Calculated properties

- Cd2SSe (space group P3m1), P3m1 order with 12% unlike pairs: Stillinger-Weber (force field) energy measured from that of the P3m1 ordering with an unlike-pair fraction of 25% 0.000 meV/atom
- HfSiC2 (space group P6_3mc), P3m1 order with 50% unlike pairs: GGA-PBEsol energy measured from that of the P3m1 ordering with an unlike-pair fraction of 25% 61.68 meV/atom